DFT results

Compound & Space group & Method & Result \\
\hline
CuErBaS3 & Cmcm, #63 & r2SCAN+rVV10 & unit-cell volume 537.4 Å³; number of atoms in the cell 24; volume per atom 22.39 Å³ \\
Sc2GeI2 & R-3m, #166 & r2SCAN+rVV10 & unit-cell volume (hexagonal axes, 15 atoms) 423.4 Å³; volume per atom 28.23 Å³ \\
YNa2SbS4 & P2/m, #10 & r2SCAN & unit-cell volume 182.1 Å³; number of atoms in the cell 8 \\
InAs & - & PBEsol & unit-cell volume 224.7 Å³; number of formula units Z 4 \\
Ir2UGe2 & P4/nmm, #129 & PBE & unit-cell volume (10 atoms) 179.7 Å³ \\
CaSb2 & P21/m, #11 & r2SCAN & unit-cell volume 176.5 Å³; number of formula units Z 2 \\
Li2BO2 & C2/m & HSE06 & unit-cell volume 199.4 Å³; number of atoms in the cell 20; volume per atom 9.970 Å³ \\
NiAu7 & I4/mmm, #139 & HISS & unit-cell volume (16 atoms) 266.3 Å³ \\
AlYMg & P63/mmc, #194 & OFR2 & unit-cell volume (6 atoms) 137.8 Å³ \\
LiBa2AlB2F14 & R3, #146 & r2SCAN & unit-cell volume (hexagonal axes) 793.2 Å³; number of formula units Z 3; volume per atom 13.22 Å³ \\
FeB & P-6m2 & PBEsol & unit-cell volume (2 atoms) 15.89 Å³ \\
Cu7Al7Cr6Se20 & C2 & r2SCAN+rVV10 & unit-cell volume 1767 Å³; number of atoms in the cell 80 \\
AlGa3PN3 & Pm, #6 & HSE06 & unit-cell volume (Z = 1) 104.6 Å³; volume per atom 13.07 Å³ \\
LiSbS & P4/nmm, #129 & HSE06+D3 & unit-cell volume 127.7 Å³; number of atoms in the cell 6 \\
Mg3CuNaSe4 & Pmm2, #25 & r2SCAN & unit-cell volume (Z = 2) 460.3 Å³ \\
BiHgPd4Mg2 & P4/mmm, #123 & r2SCAN & unit-cell volume (8 atoms) 139.3 Å³ \\